According to r2SCAN, La2Ni4AlGe3 [P-4m2] has a lightness in the CIE L*a*b* color space of 74, a color coordinate a* of 0.00, a CIELAB b* of 6 and a colour coordinate C* (CIELAB) of 6.

At the r2SCAN level, tetragonal Zr5Co2Ni [I4/mcm] shows a shortest Co–Co bond length of 2.41 Å, a NN Zr–Co separation of 2.56 Å and a NN Zr–Ni separation of 2.79 Å.

At the r2SCAN level, rhombohedral Ca2BiSbO6 [R3] shows a stiffness matrix element C15 of -12.1 GPa.

At the PBEsol level, LuBr3 [P63/m] (remark: doubtful) shows a harmonic average of the effective mass of holes over crystal directions of 0.631 m_0.

According to r2SCAN, hexagonal Zr2Fe3Cu [P6_3/mmc] has a lightness in the CIE L*a*b* color space of 81, a color coordinate a* of 1, a CIELAB b* of -1 and a colour coordinate C* (CIELAB) of 1.

According to r2SCAN, tetragonal TiCu2Zn3 [P4/mmm] has an imaginary part of the dielectric constant due to interband transitions at 0.5 eV of 105, an imaginary part of the dielectric constant due to interband transitions at 0.75 eV of 50, an imaginary part of the dielectric constant due to interband transitions at 1 eV of 33, an imaginary part of the dielectric constant due to interband transitions at 1.25 eV of 22, an imaginary part of the dielectric constant due to interband transitions at 1.5 eV of 16 and an imaginary part of the dielectric constant due to interband transitions at 2 eV of 13.

At the r2SCAN+rVV10 level, orthorhombic YCuMnTe3 [Cmcm] shows an average electron effective mass of 0.56 m_0.

According to PBEsol, tetragonal Ge5S2Se3 [I4/mmm] has an E_f of -0.25 eV atom⁻¹.

At the r2SCAN level, hexagonal ScMgAl [P6_3/mmc] shows a V_zz(Sc) of -3.74 ×10²¹ V/m², a (V_xx − V_yy)/V_zz at the Sc site of 0.00, an abs(C_Q) for Sc of 19.9 MHz, a highest Sc NQR frequency of 4.27 MHz, a V_zz(Mg) of 1.39 ×10²¹ V/m² and a (V_xx − V_yy)/V_zz at the Mg site of 0.00.

At the GAM level, TaNb14Mo [P4/mmm] shows a mean density of states in a window of roughly ±0.4 eV centred on E_F of 1.351 states/eV per atom.

According to PBEsol, rhombohedral CaMgTe2 [R-3m] (-2.4% biaxial strain in the (0001) plane) has a strain energy per atom of 8.919 meV per atom and a mean in-plane stress σ_∥ (positive = tensile) of -2.161 GPa.

At the r2SCAN level, orthorhombic Pd4Se [Fdd2] shows a 400–700 nm absorption cross section per volume of a sphere in water in the small-particle limit of 17 μm²/μm³ and a 700–1350 nm absorption cross section per volume of a sphere in water in the small-particle limit of 4.4 μm²/μm³.